When tetragonal Li$_2$SrCoO$_4$ (space group I$\bar{4}$2m) is calculated with r²SCAN+U, the N$_V$ (300 K) is 2.4e+20 per cm³, the E(VB) − E(VB−1) in the spin channel of the valence-band maximum is 0.00 eV and the absolute energy difference between the majority- and minority-spin VBMs is 0.13 eV. When cubic Fr$_2$RbCmCl$_6$ (space group Fm$\bar{3}$m) is calculated with r²SCAN+rVV10, the N$_V$ (300 K) is 4.1e+20 per cm³, the E(VB) − E(VB−1) in the spin channel of the valence-band maximum is 0.00 eV and the absolute energy difference between the majority- and minority-spin VBMs is 0.69 eV.